Simulation summary

Within DFT (r2SCAN), Pd4B (#15) is found to have a C46 of -5.4 GPa.
Within r2SCAN+U+rVV10, C12H18Co3N4O18 (#2) is found to have a hull distance of 107 meV per atom and a ρ_calc of 2.32 g/cm³.
Within PBE0, an oxygen–zirconium divacancy (VO–VZr) in ordered Hf0.5Zr0.5O2 (#7) (atomically ordered alloy) (remark: the host may rearrange around v_O–v_Zr(0); v_Zr can rearrange into a lower defect) is found to have an E_b (positive if bound) for (v_O–v_Zr)^{0} formed from v_O^{2+} + v_Zr^{2-} of 2.16 eV.
Y3Fe6Co2Ni (R-3m) was studied in DFT (r2SCAN), where its C11 equals 181 GPa, its C12 equals 69.8 GPa, its C13 equals 75.8 GPa, its C33 equals 215 GPa, its C44 equals 55.1 GPa and its C14 equals 9.2 GPa.
Substitutional Zn on the Sn site (ZnSn) (9-fold site) in Sr3Ga2Sn3 (#11) (substituted fraction x = 1/12) was studied in DFT (PBEsol), where its calculated highest occupied to lowest unoccupied eigenvalue gap equals 0.000 eV.
Within r2SCAN+rVV10, LaAmBr4 (#15) is found to have an electron effective mass of 1.80 m_e.
KIrS2 (R3m) (-1.5% uniaxial strain along [0001]) was studied in hybrid DFT (HSE06) (remark: without LO-TO splitting), where its ω_max(Γ) equals 352 cm⁻¹.
BaCuSb (#194) was studied in r2SCAN+rVV10, where its ρ_calc equals 6.22 g/cm³, its signed distance to the hull of all other phases (positive above) equals -22 meV per atom, its cohesive energy equals 3.89 eV/atom and its density of states at the Fermi level equals 0.06 per eV per atom.
CaPd4Zn2Ga (#166) was studied in DFT (r2SCAN), where its mean Bader atomic volume of calcium equals 13.4 Å3, its mean Bader atomic volume of palladium equals 20.0 Å3, its mean Bader atomic volume of zinc equals 13.9 Å3 and its mean Bader atomic volume of gallium equals 11.6 Å3.
Within DFT (r2SCAN), LiNiU2S5 (#36) is found to have a mean energy of the filled sulfur 3p states measured from the Fermi level of -3.52 eV.
PuZnPN (#166) was studied in DFT (r2SCAN), where its site-projected magnetic moment of Pu equals 3.78 μB, its site-projected magnetic moment of P equals -0.09 μB and its site-projected magnetic moment of N equals -0.33 μB.
Within DFT (r2SCAN), Dy2OS2 (#62) is found to have a wavenumber of the highest-lying longitudinal polar phonon of 538 cm⁻¹.